We ran DFT (r2SCAN) on hexagonal FeCo₅ [P6̄2m] and found that its interband ε2 (3 eV) is 15 and its interband ε2 (5 eV) is 4.7. When monoclinic ordered Bi₂Te₂.₂₅S₀.₇₅ [Pm] is calculated with rVV10, the calculated band gap is 0.60 eV.